First-principles data

barium samarium rhodium oxide (Ba3SmRhO6) (space group R-3c, rhombohedral); r2SCAN meta-GGA (remark: 4f levels left out); distance to the convex hull 0.0 meV/atom; density ρ 7.02 g/cm³
YIrGa intermetallic (space group Pnma, orthorhombic), (001)-oriented surface, 15.4 Å film; DFT (PBEsol); work function Φ 3.01 eV
Ti2NbMo intermetallic (space group F-43m, cubic); r2SCAN meta-GGA; log-log slope of magnetic moment versus volume 1.20; bulk modulus (K) 160 GPa
HfMoSn intermetallic (space group I4mm, tetragonal); r2SCAN meta-GGA; interband imaginary permittivity ε″ at 3 eV 21; interband imaginary permittivity ε″ at 5 eV 11